{"compound": "GaSiS3", "space_group": "P-31m", "system": "T = 600 K", "method": "r2SCAN+rVV10", "cubic forces at classical thermal displacements percent of harmonic": 21, "four phonon percent of heat carrying phonons scattering": 12, "tunnelling percent of conductivity": 16}
{"compound": "Bi2Sn2Te5", "space_group": "P-3m1", "method": "r2SCAN+rVV10", "highest phonon frequency [cm-1]": 142, "mean phonon frequency [cm-1]": 81, "Debye temperature of the mean phonon frequency [K]": 155, "widest phonon gap [cm-1]": 0, "zero point energy [meV/atom]": 15.1, "isochoric specific heat at 298 K [J/(g K)]": 0.171}
{"compound": "TiCo2Al3 (110)", "space_group": "P4/mmm", "system": "6.0 Å thick", "method": "DFT (LDA)", "work function [eV]": 4.61}
{"compound": "CuAlS2", "space_group": "P6_3/mmc", "system": "+2.4% strain applied along the [11-20] axis", "method": "GAM", "calculated smallest direct gap [eV]": 2.014, "measured": "unstrained CuAlS2 (chalcopyrite, I-42d): band gap = 3.5 eV (direct)"}
{"compound": "YAu6Si2", "space_group": "P4/mmm", "method": "DFT-r2SCAN", "resistivity at 300 K of a square wire 8 nm wide in r2SCAN [μΩ cm]": 36.9}
{"compound": "wittichenite-type Cu3SbS3", "system": "mobile electrons", "method": "r2SCAN + spin-orbit coupling", "remark": "The undoped crystal's own electrons and holes change the coefficient by 10 μV/K or more up to 10¹⁸ per cm³ at 900 K, and the second set's often at heavier doping and lower temperature too. Those values hang on the gap, and on giving electrons and holes the same relaxation time. r2SCAN usually makes a gap too narrow. HSE06 gives these bands a gap of 1.93 eV", "Seebeck coefficient at 600 K (doping 1e+18 per cm³) [μV/K]": -688, "Seebeck coefficient at 600 K (doping 1e+19 per cm³) [μV/K]": -490, "Seebeck coefficient at 600 K (doping 1e+20 per cm³) [μV/K]": -294, "Seebeck coefficient at 600 K (doping 1e+21 per cm³) [μV/K]": -112}
{"compound": "WMoSe2S2", "space_group": "P-3m1", "method": "r2SCAN+rVV10", "bulk modulus [GPa]": 55}
{"compound": "BeZnSn2As4", "space_group": "I-42m", "method": "DFT-r2SCAN", "isochoric specific heat at 298 K [J/(g K)]": 0.297}
{"compound": "P-6m2 WC(10-10) on P63mc BeO(11-20)", "method": "r2SCAN+rVV10", "shortest distance across [Å]": 1.58, "interface dipole [eV]": 1.58}
{"compound": "ScCo2P2", "space_group": "P4/nmm", "method": "DFT-r2SCAN", "states at the Fermi level [per eV per atom]": 0.45}
{"compound": "NbWMo", "space_group": "Fmm2", "method": "DFT-r2SCAN", "colour CIELAB (L*)": 81, "colour CIELAB (a*)": 2, "colour CIELAB (b*)": 0.00, "colour CIELAB (C*)": 2}
{"compound": "CaCu3Ge2V2O12", "space_group": "Pn-3", "method": "DFT-r2SCAN", "shear modulus [GPa]": 127, "Young's modulus [GPa]": 324}